First-principles data

r²SCAN+U predicts that cubic CrYF6 in Fm-3m, no. 225 has a mean electron effective mass of 2.20 electron masses.

r²SCAN+U gives monoclinic VNb2Mg2O8 in C2/c, no. 15 a mean electron effective mass of 4.70 electron masses.

r²SCAN+rVV10 predicts that monoclinic NbTeBr3 in P2/c, no. 13 has a mean electron effective mass of 1.70 electron masses.

DFT-r2SCAN gives monoclinic Sr3Ba3Se2Te4 in C2, no. 5 (remark: doubtful) a mean electron effective mass of 0.39 electron masses.

r²SCAN+rVV10 gives RbLaMgTe3 in Cmcm a mean electron effective mass of 0.66 electron masses.

r²SCAN+U predicts that monoclinic Mo2GdFrO8 in P2/c, no. 13 has a mean electron effective mass of 3.30 electron masses.

r²SCAN+rVV10 predicts that monoclinic ZrHf2S6 in C2/m, no. 12 has a mean electron effective mass of 0.52 electron masses.

DFT-r2SCAN predicts that NaAcTe2O8 in I-4 has a mean electron effective mass of 0.49 electron masses.

r²SCAN+rVV10 predicts that monoclinic Ag2Ge3Br8 in C2/m, no. 12 has a mean electron effective mass of 0.44 electron masses.

r²SCAN+rVV10 predicts that orthorhombic CdErCsTe3 in Cmcm, no. 63 has a mean electron effective mass of 0.51 electron masses.

DFT (LDA) predicts that tetragonal CS2 (carbon disulfide) in P4_2/mnm, no. 136 has a mean electron effective mass of 0.97 electron masses.

DFT-r2SCAN gives monoclinic Zn2Cu4SiGeS8 in C2, no. 5 (uniaxial ε_[010] = +3%, ε⊥ = 0) a mean electron effective mass of 0.24 electron masses.

DFT-r2SCAN gives Ca2SiO4 in C2/c a mean electron effective mass of 0.53 electron masses.

r²SCAN+U predicts that rhombohedral CrFeO3 in R-3, no. 148 has a mean electron effective mass of 4.30 electron masses.

DFT-r2SCAN gives monoclinic NbNd2KO6 in C2/m, no. 12 a mean electron effective mass of 1.70 electron masses.

DFT-PBEsol gives trigonal ZnCd3STe3 in P3m1, no. 156 (remark: doubtful: the gap is so narrow that the bands may be inverted) a mean electron effective mass of 0.06 electron masses.